Calculations on Zr<sub>2</sub>CuSi (zirconium copper silicide) in P2<sub>1</sub>/m with DFT (r2SCAN) yield a 44 component of the elastic stiffness tensor in Voigt notation of 107 GPa, a 55 component of the elastic stiffness tensor in Voigt notation of 68.1 GPa, a 66 component of the elastic stiffness tensor in Voigt notation of 84.8 GPa, a 15 component of the elastic stiffness tensor in Voigt notation of 5.3 GPa, a 25 component of the elastic stiffness tensor in Voigt notation of -13.5 GPa and a 35 component of the elastic stiffness tensor in Voigt notation of 22.7 GPa.
With r2SCAN+U, we obtain for ZnNiTe3O8 in C2 a 11 component of the elastic stiffness tensor in Voigt notation of 92.8 GPa, a 12 component of the elastic stiffness tensor in Voigt notation of 33.8 GPa, a 13 component of the elastic stiffness tensor in Voigt notation of 40.0 GPa, a 22 component of the elastic stiffness tensor in Voigt notation of 112 GPa, a 23 component of the elastic stiffness tensor in Voigt notation of 23.6 GPa and a 33 component of the elastic stiffness tensor in Voigt notation of 99.9 GPa.
Calculations on the Y-Ta-Ga compound YTa<sub>2</sub>Ga<sub>4</sub> in I4/mmm with DFT (r2SCAN) yield a 11 component of the elastic stiffness tensor in Voigt notation of 220 GPa, a 12 component of the elastic stiffness tensor in Voigt notation of 108 GPa, a 13 component of the elastic stiffness tensor in Voigt notation of 71.0 GPa, a 33 component of the elastic stiffness tensor in Voigt notation of 271 GPa, a 44 component of the elastic stiffness tensor in Voigt notation of 66.1 GPa and a 66 component of the elastic stiffness tensor in Voigt notation of 129 GPa.
With DFT (r2SCAN), we obtain for MnB<sub>2</sub> (manganese boride) in Pmmn a 11 component of the elastic stiffness tensor in Voigt notation of 447 GPa, a 12 component of the elastic stiffness tensor in Voigt notation of 162 GPa, a 13 component of the elastic stiffness tensor in Voigt notation of 70.3 GPa, a 22 component of the elastic stiffness tensor in Voigt notation of 438 GPa, a 23 component of the elastic stiffness tensor in Voigt notation of 62.9 GPa and a 33 component of the elastic stiffness tensor in Voigt notation of 790 GPa.
Calculations on the La-Pt-Al compound La<sub>2</sub>PtAl<sub>3</sub> in R-3m with DFT (r2SCAN) yield a 11 component of the elastic stiffness tensor in Voigt notation of 147 GPa, a 12 component of the elastic stiffness tensor in Voigt notation of 52.8 GPa, a 13 component of the elastic stiffness tensor in Voigt notation of 62.3 GPa, a 33 component of the elastic stiffness tensor in Voigt notation of 145 GPa, a 44 component of the elastic stiffness tensor in Voigt notation of 46.1 GPa and a 14 component of the elastic stiffness tensor in Voigt notation of -9.7 GPa.
With DFT (r2SCAN), we obtain for Sc<sub>7</sub>Au<sub>3</sub>N<sub>2</sub> (scandium gold nitride) in Cmmm a 44 component of the elastic stiffness tensor in Voigt notation of 70.5 GPa, a 55 component of the elastic stiffness tensor in Voigt notation of 74.0 GPa and a 66 component of the elastic stiffness tensor in Voigt notation of 85.2 GPa.
With r2SCAN+rVV10, we obtain for NbSe<sub>2</sub>Br<sub>2</sub> in C2/m a 44 component of the elastic stiffness tensor in Voigt notation of 6.8 GPa, a 55 component of the elastic stiffness tensor in Voigt notation of 6.4 GPa, a 66 component of the elastic stiffness tensor in Voigt notation of 40.4 GPa, a 15 component of the elastic stiffness tensor in Voigt notation of 0.2 GPa, a 25 component of the elastic stiffness tensor in Voigt notation of -1.2 GPa and a 35 component of the elastic stiffness tensor in Voigt notation of 1.5 GPa.
Calculations on C<sub>13</sub>H<sub>15</sub>N<sub>3</sub>O<sub>2</sub> in P-1 with r2SCAN+rVV10 yield a 45 component of the elastic stiffness tensor in Voigt notation of 3.8 GPa, a 46 component of the elastic stiffness tensor in Voigt notation of -2.1 GPa and a 56 component of the elastic stiffness tensor in Voigt notation of -1.0 GPa.
With DFT (r2SCAN), we obtain for CaCuScTe<sub>2</sub>Se in Cmcm a 44 component of the elastic stiffness tensor in Voigt notation of 20.3 GPa, a 55 component of the elastic stiffness tensor in Voigt notation of 24.5 GPa and a 66 component of the elastic stiffness tensor in Voigt notation of 37.3 GPa.
With DFT (r2SCAN), we obtain for the Y-Zr-Co-Zn compound YZrCo<sub>2</sub>Zn in Imm2 a 11 component of the elastic stiffness tensor in Voigt notation of 169 GPa, a 12 component of the elastic stiffness tensor in Voigt notation of 84.9 GPa, a 13 component of the elastic stiffness tensor in Voigt notation of 87.2 GPa, a 22 component of the elastic stiffness tensor in Voigt notation of 173 GPa, a 23 component of the elastic stiffness tensor in Voigt notation of 65.2 GPa and a 33 component of the elastic stiffness tensor in Voigt notation of 179 GPa.
With DFT (r2SCAN), we obtain for Ti<sub>2</sub>Mn<sub>2</sub>CoRhSi<sub>2</sub> in P-4m2 a 11 component of the elastic stiffness tensor in Voigt notation of 426 GPa, a 12 component of the elastic stiffness tensor in Voigt notation of 151 GPa, a 13 component of the elastic stiffness tensor in Voigt notation of 138 GPa, a 33 component of the elastic stiffness tensor in Voigt notation of 443 GPa, a 44 component of the elastic stiffness tensor in Voigt notation of 138 GPa and a 66 component of the elastic stiffness tensor in Voigt notation of 153 GPa.
Calculations on β-MgMoO<sub>4</sub> in C2/m with DFT (r2SCAN) yield a 11 component of the elastic stiffness tensor in Voigt notation of 157 GPa, a 12 component of the elastic stiffness tensor in Voigt notation of 72.4 GPa, a 13 component of the elastic stiffness tensor in Voigt notation of 63.9 GPa, a 22 component of the elastic stiffness tensor in Voigt notation of 138 GPa, a 23 component of the elastic stiffness tensor in Voigt notation of 55.3 GPa and a 33 component of the elastic stiffness tensor in Voigt notation of 186 GPa.
With r2SCAN+U, we obtain for iseite (Mn<sub>2</sub>Mo<sub>3</sub>O<sub>8</sub>) a 11 component of the elastic stiffness tensor in Voigt notation of 322 GPa, a 12 component of the elastic stiffness tensor in Voigt notation of 134 GPa, a 13 component of the elastic stiffness tensor in Voigt notation of 113 GPa, a 33 component of the elastic stiffness tensor in Voigt notation of 228 GPa and a 44 component of the elastic stiffness tensor in Voigt notation of 39.7 GPa.
With DFT (r2SCAN), we obtain for ScRh5Zn4 in P4/mmm a 11 component of the elastic stiffness tensor in Voigt notation of 256 GPa, a 12 component of the elastic stiffness tensor in Voigt notation of 147 GPa, a 13 component of the elastic stiffness tensor in Voigt notation of 143 GPa, a 33 component of the elastic stiffness tensor in Voigt notation of 274 GPa, a 44 component of the elastic stiffness tensor in Voigt notation of 89.4 GPa and a 66 component of the elastic stiffness tensor in Voigt notation of 106 GPa.
With DFT (r2SCAN), we obtain for the Sr-Ag-Zn compound SrAg<sub>6</sub>Zn<sub>2</sub> in P4/mmm a 11 component of the elastic stiffness tensor in Voigt notation of 94.3 GPa, a 12 component of the elastic stiffness tensor in Voigt notation of 48.5 GPa, a 13 component of the elastic stiffness tensor in Voigt notation of 69.6 GPa, a 33 component of the elastic stiffness tensor in Voigt notation of 101 GPa, a 44 component of the elastic stiffness tensor in Voigt notation of 41.3 GPa and a 66 component of the elastic stiffness tensor in Voigt notation of 23.3 GPa.
Calculations on C13H14N2O3S in P-1 with r2SCAN+rVV10 yield a 11 component of the elastic stiffness tensor in Voigt notation of 33.9 GPa, a 12 component of the elastic stiffness tensor in Voigt notation of 12.8 GPa, a 13 component of the elastic stiffness tensor in Voigt notation of 10.5 GPa, a 22 component of the elastic stiffness tensor in Voigt notation of 19.5 GPa, a 23 component of the elastic stiffness tensor in Voigt notation of 8.1 GPa and a 33 component of the elastic stiffness tensor in Voigt notation of 22.0 GPa.